Computed values

Ba4BiAsO (space group I4mm, tetragonal) | HSE06+SOC | intrinsic conductivity per unit relaxation time (σ/τ) at T = 600 K: 0.0031 ×10¹⁸ per Ω m s | intrinsic conductivity per unit relaxation time (σ/τ) at T = 900 K: 0.052 ×10¹⁸ per Ω m s